Calculated properties

Zn₂PH (space group P-6m2) was studied in PET-MAD-S 1.6 (machine-learned potential), where its volume of the conventional unit cell equals 64.18 Å³ and its number of formula units Z equals 1.

Within mBEEF, LuAg2 (space group P6/mmm) is found to have a cell volume V (3 atoms) of 62.56 Å³.

TiVMoCo (space group F-43m) was studied in PBEsol, where its volume of the unit cell equals 211.4 Å³, its number of formula units Z equals 4 and its volume per atom equals 13.21 Å³.

Within r²SCAN, CoPtGe₂ (space group Pmc2₁) is found to have a volume of the conventional unit cell (8 atoms) of 116.6 Å³.

Within r2SCAN+rVV10, Pa(BH₄)₄ (space group I-42m) is found to have a cell volume of 291.5 Å³ and a number of atoms in the cell of 42.

wurtzite beryllium selenide (space group P6₃mc) was studied in PET-OMat-S (machine-learned potential), where its volume of the conventional unit cell (Z = 2) equals 69.56 Å³.

Within rigid-ion Morse (force field), MgZnSi2O6 (space group C2/c) is found to have a cell volume V of 444.2 Å³, a number of formula units Z of 4 and a volume per atom of 11.11 Å³.

SnGeSiO6 (space group P2) was studied in SevenNet-l3i5 (machine-learned potential), where its cell volume equals 158.6 Å³ and its number of formula units Z equals 1.